According to r²SCAN+rVV10 shifted to the HSE06 gap, C30H30O6S2 (C2) has a refractive index at 589 nm (at 21° from c) of 1.73, a refractive index at 589 nm (along b) of 1.83 and a refractive index at 589 nm (at 44° from a) of 1.88.